{"compound": "Ta3Nb3BeSn2", "space_group": "P-62m", "system": "element: Sn", "method": "PBEsol, harmonic, at constant volume", "constant-volume heat capacity at 298 K (PBEsol, harmonic approximation) [J/(mol K)]": 203.4}
{"compound": "ordered W₀.₂₅Mo₀.₇₅", "space_group": "P4/mmm, #123", "method": "DFT-PBEsol", "entropy S at T = 298.15 K [J/(mol K)]": 29.68}
{"compound": "Na₄CoO₄", "space_group": "P-42₁c, #114", "method": "a learned potential, harmonic, on a structure that the potential relaxed and DFT didn't", "MLIP ratio of the top to the bottom of the first phonon gap (1 if gapless)": 1.41, "zero-point energy from a machine-learned potential [meV/atom]": 53.6, "vibrational entropy at 298 K from a machine-learning potential [J/(mol K)]": 211.5}
{"compound": "Ti₂BC", "space_group": "Cmcm, #63", "method": "PBEsol, quasi-harmonic to first order, at constant pressure", "Cp at 300 K (PBEsol) [J/(mol K)]": 70.8}
{"compound": "Cs2Rb3AgSb2", "space_group": "R-3m", "method": "r2SCAN+rVV10, harmonic, at constant volume", "lattice specific heat at 298 K in the harmonic approximation (r2SCAN) [J/(mol K)]": 197.6}
{"compound": "Lu₃YMg₂B₄", "space_group": "P-3m1, #164", "system": "element: Y", "method": "PBEsol, harmonic", "top-to-bottom frequency ratio of the lowest-lying gap in the PBEsol phonon spectrum (1 when there is no gap)": 1.66, "zero-point vibrational energy calculated with PBEsol [meV/atom]": 55.5, "PBEsol vibrational entropy S_vib at 298 K [J/(mol K)]": 260, "mean vibration frequency ⟨ω⟩ of yttrium atoms with the PBEsol functional [cm-1]": 101, "PBEsol ⟨F⟩ of Y [N/m]": 65}
{"compound": "LaAcO3", "space_group": "P3m1", "method": "r2SCAN, harmonic", "first phonon band gap edge ratio from r2SCAN (upper/lower, 1 when there is no gap)": 1, "zero-point vibrational energy (ZPVE) from the r2SCAN meta-GGA [meV/atom]": 44.9, "entropy of lattice vibrations at 298 K at the r2SCAN level [J/(mol K)]": 139.5}
{"compound": "MgCu2-type BaPd₂", "method": "DFT-PBEsol", "minimum optical phonon frequency ω_min at the Γ point (imaginary modes negative) [cm-1]": 81.61, "directionally averaged linear coefficient of thermal expansion (CTE) at 300 K [ppm/°C]": 14.29, "macroscopic Grüneisen parameter at 300 K": 1.952, "Cp (300 K) [J/(mol K)]": 75.39, "entropy S at T = 298.15 K [J/(mol K)]": 129.69}
{"compound": "Y(OH)₃", "space_group": "P2₁, #4", "method": "r2SCAN+rVV10, harmonic, at constant volume", "lattice specific heat at 298 K in the harmonic approximation (r2SCAN) [J/(mol K)]": 103.6}
{"compound": "hcp Li", "measured": "Li (Im-3m): Grüneisen parameter 0.93 (thermal expansion); Li (bcc, Im-3m): linear thermal expansion coefficient 45 10⁻⁶/K (295 K), heat capacity 24.77 J/(mol K) (293.15 K), standard entropy 29.12 J/(mol K) (298 K)", "method": "DFT-PBEsol", "directionally averaged linear coefficient of thermal expansion (CTE) at 300 K [ppm/°C]": 36.32, "macroscopic Grüneisen parameter at 300 K": 0.787, "Cp (300 K) [J/(mol K)]": 23.47, "entropy S at T = 298.15 K [J/(mol K)]": 26.78}
{"compound": "D022 TiAl₃", "system": "at 6 GPa", "measured": "TiAl3 (γ, I4/mmm) at ambient pressure: standard entropy 94.6 J/(mol K) (298 K)", "method": "DFT-PBEsol", "entropy S at T = 298.15 K [J/(mol K)]": 83.20}
{"compound": "Zn₂AlSbN₄", "space_group": "I-4, #82", "system": "element: Sb", "method": "PBEsol, harmonic, at constant volume", "constant-volume heat capacity at 298 K (PBEsol, harmonic approximation) [J/(mol K)]": 144.0}